DFT results

Calculations on CuSe8Zr4 (F-43m) with r2SCAN meta-GGA yield a volumetric mass density of 5.47 g cm⁻³, an E_compound − E_competing phases of 25 meV/atom, an E_coh of 5.04 eV atom⁻¹ and a Fermi-level density of states of 0.31 per eV per atom.